Computed values

PBE predicts that RhIrO₄ (Cmmm, orthorhombic) has a unit-cell volume of 129.8 Å³ and a number of atoms in the cell of 12.
r2SCAN gives W₂TeSeS₂ (Pmn2₁, orthorhombic) a unit cell volume of 257.4 Å³ and a number of formula units Z of 2.
PET-OMat-S (machine-learned potential) gives Ti₄CoP (I422, tetragonal) a volume of the unit cell of 175.9 Å³ and a number of atoms in the cell of 12.
r2SCAN+rVV10 predicts that AuI₃ (P2₁/c, monoclinic) has a conventional cell volume of 1186 Å³ and a number of formula units Z of 8.
r2SCAN+U predicts that LaCuO₃ (Fd-3m, cubic) has a volume of the unit cell (Z = 16) of 1053 Å³.
PET-OMAD-S+D3(BJ) (machine-learned potential) predicts that AgAl₂In₃Se₈ (P-4, tetragonal) has a volume of the conventional unit cell (14 atoms) of 347.2 Å³.
r2SCAN predicts that Tb₃Mn₂Co₇ (R-3m, rhombohedral) has a volume of the unit cell (hexagonal axes, Z = 3) of 543.6 Å³.
r2SCAN+rVV10 predicts that NaCuTe2 (P4/nmm) has a unit cell volume (8 atoms) of 200.9 Å³ and a volume per atom of 25.11 Å³.
PET-MAD-S 1.6 (machine-learned potential) predicts that GaAl3B2N6 (P3m1) has a conventional cell volume (12 atoms) of 109.5 Å³.
r2SCAN predicts that CrB (Pnma, orthorhombic) has a cell volume (Z = 4) of 67.44 Å³ and a volume per atom of 8.430 Å³.
EAM (force field) gives CoAl (P3m1, trigonal) (remark: doubtful: it relaxed to a cell whose proportions differ from the given one's by over 8%) a cell volume of 54.60 Å³, a number of atoms in the cell of 4 and a volume per atom of 13.65 Å³.
AM05 gives NaYCdN₂ (P-4m2, tetragonal) a volume of the unit cell of 99.31 Å³, a number of formula units Z of 1 and a volume per atom of 19.86 Å³.
r2SCAN+U gives SrLaCrTcO₆ (P2₁, monoclinic) a conventional cell volume (20 atoms) of 241.4 Å³.
PET-MAD-S 1.6 (machine-learned potential) predicts that Ba₆SnO₈ (Fm-3m, cubic) has a cell volume V of 1248 Å³ and a number of formula units Z of 4.
PBE+U predicts that Mg₂FeIrO₆ (P2₁/c, monoclinic) has a unit-cell volume of 206.6 Å³ and a number of formula units Z of 2.
r2SCAN gives NbW6Mo (P4/mmm) a unit cell volume (Z = 1) of 128.7 Å³ and a volume per atom of 16.09 Å³.
SevenNet-0 (machine-learned potential) gives Ta4Nb5 (P-3m1) a volume of the conventional unit cell of 164.7 Å³, a number of formula units Z of 1 and a volume per atom of 18.30 Å³.
r2SCAN predicts that LaYIn₂S₆ (Pmn2₁, orthorhombic) has a unit cell volume (Z = 2) of 457.3 Å³.
r2SCAN+D3(BJ) predicts that Cu₂Te (P4/nmm, tetragonal) has a unit cell volume (6 atoms) of 100.5 Å³.
r2SCAN+rVV10 predicts that Mo₂HfSe₆ (C2/m, monoclinic) has a unit-cell volume of 405.7 Å³ and a number of formula units Z of 2.
r2SCAN gives Mg2SeS (R-3m) a unit-cell volume (hexagonal axes, 12 atoms) of 228.4 Å³ and a volume per atom of 19.03 Å³.
r2SCAN predicts that Rb₂ScAl₉C₂Se₁₂ (P-4m2, tetragonal) has a unit cell volume (Z = 1) of 587.9 Å³.
r2SCAN+rVV10 gives Hg24Cd7MnSe32 (Cm) a unit cell volume (128 atoms) of 3679 Å³.
vdW-DF3-opt2 predicts that PdSeS (P2₁2₁2₁, orthorhombic) has a unit cell volume of 242.6 Å³ and a number of atoms in the cell of 12.